Calculated properties

crystal & space group & case & functional & remark & result \\
\hline
ZnCdO2 & P4/mmm & +3.6% uniaxial strain along [001], other dimensions held & hybrid DFT (HSE06) & - & lowest optical phonon at the zone centre (negative if imaginary) -179.1 cm⁻¹ \\
ordered Ge₀.₂₅Si₀.₇₅O₂ & #154 & Cl incorporated on the O sublattice, 6c site at fractional coordinates (0.06, 0.85, 0.56), growth optimized for forming this defect & r²SCAN with HSE06 band edges & - & formation energy with Fermi level at valence band top (charge +1) -1.35 eV; formation energy with Fermi level at valence band top (charge 0) 2.93 eV; formation energy with Fermi level at valence band top (charge -1) 7.58 eV \\
NiO₆Pt₂ & #162 & 600 K & r²SCAN+U & metallic, and in good metals electrons carry most of the heat; the lattice part leaves out scattering by electrons, so may be too high & lattice thermal conductivity 9.3 W/(m K); isotopically pure lattice thermal conductivity 9.4 W/(m K); lattice thermal conductivity in 100 nm grains 7.1 W/(m K); lattice thermal diffusivity 2.6 mm²/s; isochoric heat capacity 3.56 MJ/(m³ K); heat capacity weighted anharmonic linewidth percent of frequency 1.5 \\
BaCu₄O₄ & #125 & - & r²SCAN, harmonic & - & top of the phonon spectrum by r2SCAN 678 cm⁻¹; lowest phonon among the waves that double the cell (negative if imaginary) by r2SCAN 25 cm⁻¹; ratio of the lowest phonon gap's upper edge to its lower (1 if there is no gap) by r2SCAN 1.48; harmonic heat capacity per volume at 298 K by r2SCAN 2.348 MJ/(m³·K) \\
NiTiZn₂ & #139 & - & DFT (r2SCAN) & - & formation energy -0.30 eV per atom \\
Al₅Co₆W & #65 & - & DFT (r2SCAN) & - & largest spin moment within a sphere 1.05 μB \\
B₄MgTi & #191 & - & DFT (r2SCAN) & - & absorption of a small sphere in water (400 to 700 nm) 16 μm²/μm³; absorption of a small sphere in water (700 to 1350 nm) 8.4 μm²/μm³ \\
Fe₇Ge₄ & #187 & - & DFT (r2SCAN) & - & log moment slope with log volume 0.79; hydrostatic bulk modulus 138 GPa \\